Calculated properties

Within SCAN, Ba2InSbSe5 [Cmc2_1] is found to have a cell volume of 1097 Å³ and a number of atoms in the cell of 36.
Within r2SCAN+rVV10, PaOF3 [Immm] is found to have a cell volume (40 atoms) of 610.8 Å³ and a volume per atom of 15.27 Å³.
PtCo3Al4 [Im-3m] was studied in MACE-MPA-0 (machine-learned potential), where its cell volume (16 atoms) equals 198.7 Å³.
Within r2SCAN+rVV10, HfZr2N [Cmc21] is found to have a cell volume of 284.2 Å³ and a number of formula units Z of 4.